Calculated properties

Calculations on K3U2HfS6 (C2/m) with DFT-r2SCAN yield a density of states at the Fermi level with spin-orbit coupling of 0.33 per eV per atom.